compound  functional  remark  result
amorphous HfO2-Sc2O3 (molar ratio 80.2:19.8)  r2SCAN+rVV10  a learned potential made the glass  harmonic heat capacity (100 K) 0.131 J/(g K); harmonic heat capacity (150 K) 0.201 J/(g K); harmonic heat capacity (200 K) 0.257 J/(g K); harmonic heat capacity (250 K) 0.298 J/(g K); harmonic heat capacity (300 K) 0.328 J/(g K); harmonic heat capacity (400 K) 0.366 J/(g K)
amorphous Ti74Nb20Si6 oxide  r2SCAN+rVV10  a learned potential made the glass  harmonic heat capacity (100 K) 0.228 J/(g K); harmonic heat capacity (150 K) 0.367 J/(g K); harmonic heat capacity (200 K) 0.477 J/(g K); harmonic heat capacity (250 K) 0.561 J/(g K); harmonic heat capacity (300 K) 0.624 J/(g K); harmonic heat capacity (400 K) 0.707 J/(g K)
amorphous SnO2-Ga2O3-ZnO (molar ratio 51.9:23.5:24.7)  r2SCAN+rVV10  a learned potential made the glass  harmonic heat capacity (500 K) 0.504 J/(g K); harmonic heat capacity (600 K) 0.521 J/(g K)
amorphous GeO2-SiO2-TiO2-Ta2O5 (molar ratio 35.6:28.9:24.4:11.1)  r2SCAN+rVV10  a learned potential made the glass  harmonic heat capacity (500 K) 0.589 J/(g K); harmonic heat capacity (600 K) 0.617 J/(g K)
amorphous W67B33  r2SCAN  a learned potential made the glass  harmonic heat capacity (100 K) 0.0966 J/(g K); harmonic heat capacity (150 K) 0.123 J/(g K); harmonic heat capacity (200 K) 0.141 J/(g K); harmonic heat capacity (250 K) 0.154 J/(g K); harmonic heat capacity (300 K) 0.164 J/(g K); harmonic heat capacity (400 K) 0.175 J/(g K)
amorphous Nb2O5  r2SCAN+rVV10  a learned potential made the glass; the cells have voids  harmonic heat capacity (500 K) 0.578 J/(g K); harmonic heat capacity (600 K) 0.599 J/(g K)
amorphous ZnO-SnO2-In2O3 (31.8 mol% SnO2 and 2.6 mol% In2O3, balance ZnO)  r2SCAN+rVV10  a learned potential made the glass  harmonic heat capacity (500 K) 0.501 J/(g K); harmonic heat capacity (600 K) 0.515 J/(g K)
amorphous B40W60  r2SCAN  a learned potential made the glass  harmonic heat capacity (500 K) 0.199 J/(g K); harmonic heat capacity (600 K) 0.204 J/(g K)
amorphous Se87Si13  r2SCAN+rVV10  a learned potential made the glass  harmonic heat capacity (100 K) 0.228 J/(g K); harmonic heat capacity (150 K) 0.272 J/(g K); harmonic heat capacity (200 K) 0.296 J/(g K); harmonic heat capacity (250 K) 0.311 J/(g K); harmonic heat capacity (300 K) 0.320 J/(g K); harmonic heat capacity (400 K) 0.330 J/(g K)